compound, symmetry, case, functional, result, lab value
MgCrF6, R-3, -, PBE, calculated density 2.96 g/cm³; energy above the convex hull of competing phases -38 meV/atom; cohesion energy 4.44 eV atom⁻¹; density of states at the Fermi level 0.54 per eV per atom, -
double perovskite ReFeMn2O6, -, -, r2SCAN+U, calculated density 6.90 g/cm³; energy above the convex hull of competing phases 55 meV/atom, -
trigonal Fe5Pb2O9, #164, -, r²SCAN, calculated density 6.15 g/cm³; energy above the convex hull of competing phases 70 meV/atom; cohesion energy 4.89 eV atom⁻¹; density of states at the Fermi level 0.52 per eV per atom, -
monoclinic BeLi2B, #11, -, PBE, calculated density 1.09 g/cm³; energy above the convex hull of competing phases 8 meV/atom; cohesion energy 3.39 eV atom⁻¹; density of states at the Fermi level 0.21 per eV per atom, -
tetragonal LuOBr, #129, -, r²SCAN, calculated density 7.38 g/cm³; cohesion energy 5.97 eV atom⁻¹, -
zinc-blende MgSe, F-43m, -, PBEsol, calculated density 3.280 g/cm³; average nearest-neighbor distance 2.570 Å; lattice parameter a 5.936 Å; min. NN distance for Mg 2.570 Å, MgSe (phase not stated): density = 4.21 g/cm³
orthorhombic NiNa4O4, #63, -, r²SCAN, calculated density 2.90 g/cm³; energy above the convex hull of competing phases 112 meV/atom; cohesion energy 3.52 eV atom⁻¹, -
hexagonal Ga2Ni3Y, #191, -, r²SCAN, calculated density 7.63 g/cm³; energy above the convex hull of competing phases 14 meV/atom; cohesion energy 4.51 eV atom⁻¹; density of states at the Fermi level 0.47 per eV per atom, -
Cs3W2Co4As6, I4/mmm, -, r²SCAN, calculated density 7.09 g/cm³; energy above the convex hull of competing phases 29 meV/atom; cohesion energy 3.94 eV atom⁻¹; density of states at the Fermi level 0.31 per eV per atom, -
double perovskite TaScSr2O6, #14, -, PBEsol, calculated density 6.39 g/cm³, -
Yb2MgF6, I4/mmm, no spin, r²SCAN, calculated density 7.21 g/cm³; cohesion energy 5.06 eV atom⁻¹, -
tetragonal SnAgTe2, #141, -, PBE, calculated density 7.03 g/cm³; energy above the convex hull of competing phases 33 meV/atom; cohesion energy 2.78 eV atom⁻¹; density of states at the Fermi level 0.51 per eV per atom, -